DFT results

Boltzmann equation in r2SCAN+rVV10 run on Ba11AlAs9 (Iba2), temperature: 300 finished: mean width of the phonons, as a share of their frequency, in r2SCAN with dispersion forces at 300 K = 3.5 %, share of the lattice thermal conductivity that is tunnelling between modes in r2SCAN with dispersion forces at 300 K = 42 %